- TaMo2O6 [P42nm]: GW (G0W0 from r2SCAN) Z_VBM 0.67, spectral weight of the quasiparticle peak at the CBM 0.68
- Ag1 Cu1 In2 S4 [I-4, no. 82]: GW (G0W0 from r2SCAN) Z_VBM 0.68, spectral weight of the quasiparticle peak at the CBM 0.77
- SrIrTeO6 [P312]: GW (G0W0 from r2SCAN) Z_VBM 0.71, spectral weight of the quasiparticle peak at the CBM 0.72